Calculated properties

Formula  Symmetry  Functional  Result
ordered CdSn0.5Si0.5As2  I-4  r²SCAN+rVV10  abs(C_Q) for As 104 MHz; highest As NQR frequency 57.4 MHz
LaOBr  P4/nmm  r²SCAN  average on-site harmonic force constant for lanthanum 177 N/m; average on-site harmonic force constant for oxygen 135 N/m; average on-site harmonic force constant for bromine 51 N/m
Sr2CoN2O8  C2/m  HSE  net magnetization 0.23 Bohr magnetons per atom
ordered BaZr0.5Ti0.5S3  R-3m  r²SCAN  bandgap pressure coefficient α_P -41.0 meV/GPa; theoretical band-gap deformation potential dE_g/d ln V 2.45 eV; theoretical slope of the minimum direct gap vs. ln(V/V_0) 2.45 eV; bulk modulus −V(∂P/∂V) 59.8 GPa